DFT results

intermetallic Cu2AuGa(100) (No. 59), terminated by Cu2AuGa over Cu2AuGa by DFT (r2SCAN) -> E_vac − EF 4.85 eV
ScTiB4 (P6/mmm), (0001) surface by DFT (r2SCAN) -> E_vac − EF 3.25 eV
Ce3Ga4Cl (cerium gallium chloride) (No. 140), (101) face, terminated by Ga over CeGa by DFT (r2SCAN) -> E_vac − EF 3.52 eV
Cr7Al45 (C2/m), (001) surface, ending in Al over 2 Al and 2 Al by DFT (r2SCAN) -> E_vac − EF 4.17 eV